First-principles data

Q: What does mBJ give for Li2ZnSnSe4 (space group Pc)?
A: The calculated excess of the least direct gap over the band gap in mBJ is 0.00 eV.